Q: What does HSE06+D3(BJ) give for C9H7N3 [P-1, #2]?
A: The mean electron mass is 1.68 electron masses.

Task: estimate the r2SCAN+rVV10 result for Fm-3m Al(110) on Amm2 La4O4Se3(110), fit 2.
Answer: shortest distance across 1.73 Å and interface dipole 0.408 eV

Task: estimate the DD-RSH-CAM result for a La_Sr center in Sr3InRhO6 [R-3c, #167] (remark: further charges may be stable).
Answer: transition level above valence band (+1/0) 3.79 eV and transition level below conduction band (+1/0) 0.81 eV

Q: What does DFT-HSE06 give for a Se_As center in ScAsS3 [Pnma, #62]?
A: The transition level above valence band (+1/0) is 0.61 eV, the transition level below conduction band (+1/0) is 0.98 eV, the transition level above valence band (0/-1) is 0.95 eV and the transition level below conduction band (0/-1) is 0.64 eV.